Computed values

DFT (r2SCAN) gives tetragonal Hf₂Co₃NiSi₄ [P4̄m2, no. 115] a conventional cell volume (Z = 1) of 131.9 Å³.
DFT (r2SCAN) predicts that monoclinic Sc₆Bi₂SbS₃ [C2/m, no. 12] has a conventional cell volume (24 atoms) of 521.4 Å³.
DFT-PBEsol predicts that rhombohedral RhNi [R3̄m, no. 166] has a conventional cell volume (hexagonal axes, Z = 3) of 73.35 Å³.
PET-MAD-S 1.6 (machine-learned potential) gives orthorhombic Pb₂SnHgTe₄ [Cmmm, no. 65] a conventional cell volume of 528.0 Å³ and a number of atoms in the cell of 16.
TM predicts that MgTl2HfTe4 [P4/nbm] has a conventional cell volume of 508.4 Å³ and a number of atoms in the cell of 16.
DFT (r2SCAN) predicts that triclinic Sc₈Hf₂Zr [P1̄, no. 2] has a conventional cell volume (11 atoms) of 265.2 Å³.
PET-OMat-S (machine-learned potential) gives trigonal Mo₃CrN₄ [P3̄m1, no. 164] a conventional cell volume of 77.34 Å³ and a number of formula units Z of 1.
DFT (r2SCAN) predicts that orthorhombic BaHfF₆ [Cmme, no. 67] (remark: doubtful: two programs disagree under PBEsol) has a conventional cell volume of 469.8 Å³ and a number of formula units Z of 4.
r²SCAN+rVV10 predicts that monoclinic Nb₂B₂O₇(C₂O₄) [Cm, no. 8] has a conventional cell volume (Z = 2) of 586.8 Å³.
DFT (r2SCAN) gives tetragonal ZnZrN [I4/mmm, no. 139] a conventional cell volume of 172.6 Å³, a number of atoms in the cell of 12 and a volume per atom of 14.38 Å³.
hybrid DFT (HSE06) gives rhombohedral SrLi₄P₂ [R3̄m, no. 166] a conventional cell volume (hexagonal axes) of 369.8 Å³ and a number of atoms in the cell of 21.
PET-OMAD-S (machine-learned potential) gives monoclinic Hf₃ZrPd₄Ge₄ [Cm, no. 8] a conventional cell volume of 410.7 Å³, a number of atoms in the cell of 24 and a volume per atom of 17.11 Å³.